DFT results

Crystal & Symmetry & Case & Theory & r2SCAN T$_{c}$ for p-type doping of 0.05 holes per atom [K] & r2SCAN superconducting transition temperature from anisotropic theory with 0.05 holes per atom [K] & Electron-phonon coupling strength calculated with r2SCAN at a hole concentration of 0.05 per atom & ω$_{log}$ (r2SCAN, 0.05 holes/atom) [meV] \\
\hline
Ge2TeSe & R3m & carriers: holes, per-atom: 0.05 & DFT (r2SCAN) & 0.2 & 0.2 & 0.35 & 9.3 \\